Simulation summary

PET-OMat-S (machine-learned potential) gives trigonal Fe2 Ga3 (P3̄m1) a cell volume (5 atoms) of 74.33 Å³.
r²SCAN gives MnCr5S8 (I-4m2) a volume of the unit cell (28 atoms) of 509.6 Å³.
rVV10 predicts that monoclinic S5 Se1 W2 Zr1 (Cm) has a unit cell volume of 373.0 Å³ and a number of formula units Z of 2.
r2SCAN+rVV10 gives hexagonal I2 Mg1 (P6₃mc) a volume of the conventional unit cell (Z = 2) of 205.9 Å³.
DFT-LDA predicts that A15 Mo₃Al (Pm3̄n) has a conventional cell volume (8 atoms) of 117.2 Å³.
GGA-PBEsol predicts that trigonal Co1 Fe1 Ni1 (P3m1) has a conventional cell volume of 31.86 Å³ and a number of formula units Z of 1.
r2SCAN+U+rVV10 predicts that tetragonal Ba1 Fe2 O4 Sr1 (I4̄2m) has a conventional cell volume of 235.8 Å³ and a number of formula units Z of 2.
EAM (force field) predicts that rhombohedral Al4 Ni1 Pt3 (R3) has a conventional cell volume (hexagonal axes, Z = 3) of 355.7 Å³.
r2SCAN+rVV10 gives triclinic Bi5 O9 Sr1 (P1) a cell volume of 257.2 Å³, a number of formula units Z of 1 and a volume per atom of 17.15 Å³.
GGA-PBE gives hexagonal I1 Mn2 P1 (P6̄m2) (remark: not the ground state) a cell volume V of 80.11 Å³ and a number of atoms in the cell of 4.
Stillinger-Weber (force field) gives monoclinic Cd4 S3 Se1 (Cm) a conventional cell volume of 408.4 Å³ and a number of formula units Z of 2.
EAM (force field) gives trigonal Co2 Ni1 Pt3 (P3̄m1) a conventional cell volume of 74.37 Å³ and a number of atoms in the cell of 6.
GGA-PBEsol predicts that hcp Ag (P63/mmc) has a cell volume of 33.34 Å³, a number of atoms in the cell of 2 and a volume per atom of 16.67 Å³.
r²SCAN gives anatase HfO2 (I41/amd) a volume of the unit cell (12 atoms) of 165.8 Å³ and a volume per atom of 13.82 Å³.
WC gives tetragonal Ag1 Sn2 Sr1 Zn1 (I4̄m2) a unit-cell volume (Z = 2) of 243.2 Å³.
r²SCAN predicts that monoclinic Cu2 Hg1 S2 Se2 Si1 (C2) has a cell volume of 332.6 Å³, a number of atoms in the cell of 16 and a volume per atom of 20.79 Å³.
r2SCAN+U gives rhombohedral Cl6 Co1 Pd1 Rb2 (R3̄m) a conventional cell volume (hexagonal axes, Z = 3) of 734.1 Å³.
GGA-PBE gives orthorhombic Co1 Ga1 Nd1 (Pnma) a cell volume V of 227.9 Å³ and a number of atoms in the cell of 12.
GGA-PBEsol predicts that tetragonal In1 La6 Zn1 (I4/mmm) has a conventional cell volume (Z = 2) of 492.1 Å³.
PET-MAD-S 1.6 (machine-learned potential) predicts that Al2GaB6 (R-3m) has a conventional cell volume (hexagonal axes, 27 atoms) of 236.0 Å³.
r2SCAN+rVV10 predicts that rhombohedral Nb1 P5 Ti3 (R3m) has a conventional cell volume (hexagonal axes) of 441.2 Å³, a number of formula units Z of 3 and a volume per atom of 16.34 Å³.
HSE gives cubic Be2 Cs2 O3 (I2₁3) a unit-cell volume (28 atoms) of 520.5 Å³.
SOGGA gives VPt3 (Pm-3m) a volume of the conventional unit cell (4 atoms) of 57.27 Å³.
r²SCAN predicts that Na4Li7Cu3SnTe9 (C2221) has a cell volume (96 atoms) of 2404 Å³.
DFT-LDA predicts that orthorhombic ordered MgAl₁.₅In₁.₅ (C222) has a conventional cell volume (16 atoms) of 320.7 Å³ and a volume per atom of 20.05 Å³.
r²SCAN gives WCO (C2/m) a conventional cell volume of 113.7 Å³, a number of atoms in the cell of 12 and a volume per atom of 9.475 Å³.
GGA-PBE predicts that NiCu3 (Pmmm) has a unit cell volume (4 atoms) of 46.60 Å³.
r²SCAN predicts that LaRu4P3 (P4/mmm) has a volume of the unit cell of 129.3 Å³ and a number of formula units Z of 1.
PBE+D3(BJ) gives 4H-SnSe2 (P63mc) a cell volume of 153.1 Å³, a number of atoms in the cell of 6 and a volume per atom of 25.52 Å³.
DFT-LDA predicts that monoclinic Pb1 Si2 Sn1 Ti4 (P2/m) has a cell volume of 143.5 Å³, a number of atoms in the cell of 8 and a volume per atom of 17.94 Å³.
r²SCAN predicts that tetragonal As4 Ca2 Co3 (P4̄m2) has a cell volume (Z = 1) of 157.2 Å³.
r²SCAN gives KNa2TaSe4 (I-42m) a volume of the unit cell of 493.6 Å³ and a number of formula units Z of 2.